{"formula": "a-Al2O3 with an AlSb metal gate", "xc": "r²SCAN", "remark": "a learned potential made the glass", "work function of the separated electrode [eV]": 4.192, "work of adhesion W_ad for rigid separation [J/m²]": 1.518}
{"formula": "a-HfO2 with a Mo3Ir metal gate", "xc": "r²SCAN", "remark": "a learned potential made the glass", "work function of the separated electrode [eV]": 4.118, "work of adhesion W_ad for rigid separation [J/m²]": 2.731}
{"formula": "Pt3Mg on amorphous Al2O3", "xc": "r²SCAN", "remark": "a learned potential made the glass", "work function of the separated electrode [eV]": 3.840, "work of adhesion W_ad for rigid separation [J/m²]": 1.803}
{"formula": "largely disordered Ca3Sc on amorphous Al2O3 with 4.5 O/nm² between them", "xc": "r²SCAN", "remark": "a learned potential made the glass", "work function of the separated electrode [eV]": 2.878}